First-principles data

compound  space group  method  product of λ and the phonons' mean square energy [meV²]  logarithmic mean energy of the phonons that couple in r2SCAN [meV]
ThPtAl  P6̄2m, No. 189  r²SCAN  47.5  10.3